compound & symmetry & theory & result & experiment \\
\hline
geikielite (MgTiO$_{3}$) & R$\bar{3}$, no. 148 & GGA-PBEsol & lowest optical phonon at the zone centre (negative if imaginary) 223.6 cm⁻¹; mean linear thermal expansion coefficient at 300 K 8.050 10⁻⁶/K; mean Grüneisen parameter at 300 K 1.389; heat capacity at constant pressure at 300 K 92.90 J/(mol K); entropy at 298.15 K 75.10 J/(mol K) & linear thermal expansion coefficient 9.2 10⁻⁶/K (313 to 673 K, commercial dielectric ceramic grade), heat capacity 91.88 J/(mol K) (298 K), standard entropy 74.6 J/(mol K) (geikelite, 298.15 K) \\
BaNb2O3(PO4)2 & R32 & r2SCAN, harmonic & ratio of the lowest phonon gap's upper edge to its lower (1 if there is no gap) by r2SCAN 1.03; zero-point energy by r2SCAN 82.4 meV per atom; vibrational entropy at 298 K by r2SCAN 304 J/(mol K) & - \\